First-principles data

Formula & Space group & Theory & Remark & Result \\
\hline
LuAuGe (lutetium gold germanide) & #186 & LDA & - & volume of the unit cell 113.8 Å³; number of formula units Z 2 \\
V3Cr & Immm & MACE-MPA-0 (machine-learned potential) & - & volume of the unit cell 102.7 Å³; number of formula units Z 2 \\
Zr₂Ga intermetallic & #140 & revPBE & - & volume of the unit cell (Z = 4) 250.0 Å³ \\
WSnTe₄ (tungsten tin telluride) & #1 & rVV10 & - & volume of the unit cell (Z = 1) 183.1 Å³ \\
ZrRhAl₂ intermetallic & #123 & r2SCAN & - & volume of the unit cell (4 atoms) 65.56 Å³ \\
Bi₂SbS₄Br & #12 & r2SCAN+rVV10 & - & volume of the unit cell 393.0 Å³; number of atoms in the cell 16 \\
Tl₂ZnI₃Cl & #4 & PBE & - & volume of the unit cell 584.4 Å³; number of atoms in the cell 14 \\
Zn₂InNbN₄ (zinc indium niobium nitride) & #31 & r2SCAN & - & volume of the unit cell 211.8 Å³; number of atoms in the cell 16 \\
Co₅B₁₆ (cobalt boride) & #51 & r2SCAN & - & volume of the unit cell 300.3 Å³; number of atoms in the cell 42; volume per atom 7.150 Å³ \\
Ti2V4TaNbSi8 & Amm2 & SevenNet-l3i5 (machine-learned potential) & doubtful: it relaxed to a cell whose proportions differ from the given one's by over 8% & volume of the unit cell 460.8 Å³; number of formula units Z 2 \\
Cs2CdGeO4 & I-4 & r2SCAN & - & volume of the unit cell 314.9 Å³; number of formula units Z 2 \\
TiGe (titanium germanide) & #198 & PET-OMAD-S (machine-learned potential) & - & volume of the unit cell 126.4 Å³; number of formula units Z 4; volume per atom 15.80 Å³ \\
wurtzite GaAs & P63mc & r2SCAN & - & volume of the unit cell (4 atoms) 91.57 Å³ \\
Pt3O4 & Pm-3n & SOGGA & - & volume of the unit cell (14 atoms) 172.3 Å³ \\
Rb₄Au₇Sn₂ intermetallic & #166 & r2SCAN & - & volume of the unit cell (hexagonal axes, Z = 3) 1187 Å³ \\
Li₂MnBr₆ (lithium manganese bromide) & #148 & r2SCAN+rVV10 & - & volume of the unit cell (hexagonal axes, Z = 3) 658.3 Å³ \\
Sc₃BiSbTe & #5 & r2SCAN & - & volume of the unit cell (Z = 4) 626.7 Å³ \\
Li₂BeGeO₄ & #20 & r2SCAN+rVV10 & - & volume of the unit cell 304.3 Å³; number of atoms in the cell 32 \\
HgO (mercury oxide) & #87 & r2SCAN+rVV10 & - & volume of the unit cell 289.8 Å³; number of formula units Z 8 \\
NbWCN & #25 & PET-OMat-S (machine-learned potential) & - & volume of the unit cell (Z = 1) 43.69 Å³; volume per atom 10.92 Å³ \\
ZrSnTe4 & P-4m2 & PBEsol & - & volume of the unit cell (6 atoms) 183.6 Å³; volume per atom 30.59 Å³ \\
ZrSSe & #36 & rVV10 & - & volume of the unit cell 298.2 Å³; number of atoms in the cell 12 \\
Hg₂ZnTe₃ (mercury zinc telluride) & #9 & r2SCANh & - & volume of the unit cell 784.8 Å³; number of atoms in the cell 24; volume per atom 32.70 Å³ \\
HfPd₄In₃ intermetallic & #139 & r2SCAN & - & volume of the unit cell (16 atoms) 280.4 Å³; volume per atom 17.52 Å³ \\
V6As & Cmmm & PBEsol & - & volume of the unit cell (Z = 2) 185.6 Å³ \\
AuInBr4 & R-3m & PBE+D3(BJ) & - & volume of the unit cell (hexagonal axes, 36 atoms) 1003 Å³ \\
Pb2SnHg2S5 & R3m & LDA & - & volume of the unit cell (hexagonal axes, 30 atoms) 682.1 Å³ \\
ordered Rb₁.₂₅Li₀.₇₅O & #215 & r2SCAN & - & volume of the unit cell 249.0 Å³; number of atoms in the cell 12 \\
GeSi₂O₆ & #5 & PET-OMat-S (machine-learned potential) & - & volume of the unit cell 245.6 Å³; number of atoms in the cell 18; volume per atom 13.64 Å³ \\
NbFe3Ni12 & Im-3m & r2SCAN & - & volume of the unit cell 357.4 Å³; number of formula units Z 2; volume per atom 11.17 Å³ \\
TiMoIr4Ag2 & P-4m2 & SevenNet-0 (machine-learned potential) & - & volume of the unit cell 123.0 Å³; number of formula units Z 1 \\
rock-salt HfN & #225 & PBEsol & - & volume of the unit cell 91.00 Å³; number of formula units Z 4 \\